Computed values

PBEsol predicts that Ta4InC2P (space group P-6m2, hexagonal) has a cell volume V (8 atoms) of 114.5 Å³.
HSE06 predicts that LiCo2GaS4 (space group I-42m) has a cell volume V of 314.0 Å³ and a number of formula units Z of 2.
r2SCAN+rVV10 predicts that AlB3N3P (space group P-6m2, hexagonal) has a volume of the unit cell (Z = 1) of 111.6 Å³.
HSE06+D3 predicts that CSe2 (space group Pbcn, orthorhombic) has a cell volume V (12 atoms) of 411.0 Å³.
r2SCAN+rVV10 gives (N4H4)(Cl2)2 (space group P-1, triclinic) a unit-cell volume of 174.1 Å³ and a number of formula units Z of 1.
PBE gives NiBe2B (space group Fm-3m, cubic) a volume of the unit cell (Z = 4) of 124.3 Å³.
r²SCAN predicts that RbAu (space group Pm-3m, cubic) has a cell volume V (2 atoms) of 68.87 Å³.
rSCAN gives RbMgAs (space group P4/nmm, tetragonal) a cell volume V of 172.2 Å³, a number of formula units Z of 2 and a volume per atom of 28.69 Å³.
PBE gives HfZrCN (space group R3m, rhombohedral) a cell volume V (hexagonal axes) of 148.8 Å³ and a number of atoms in the cell of 12.
PBEsol predicts that β-LiAl (space group Fd-3m) has a volume of the conventional unit cell of 254.9 Å³ and a number of formula units Z of 8.
N12 predicts that Sn2Ge3Si3 (space group Pm, monoclinic) has a volume of the conventional unit cell of 191.4 Å³, a number of formula units Z of 1 and a volume per atom of 23.93 Å³.
PBEsol predicts that Ba2SrMg2As4 (space group C2/m, monoclinic) has a cell volume V (Z = 2) of 497.2 Å³.